Simulation summary

LAK predicts that MgYNO (space group P4/mmm) has a unit cell volume of 51.72 Å³ and a number of formula units Z of 1.
N12 predicts that PtCo₃Ge₂ (space group P6̄m2) has a unit cell volume of 73.98 Å³ and a number of atoms in the cell of 6.